Simulation summary

Q: What does HSE06 give for a vacancy of In next to a vacancy of O in bixbyite In2O3 (Ia-3) (remark: the host may rearrange around v_In–v_O(+3); the host may rearrange around v_In(+1))?
A: The binding energy (positive if they attract) (v_In(+1) + v_O(+2) → v_In–v_O(+3)) is 0.83 eV.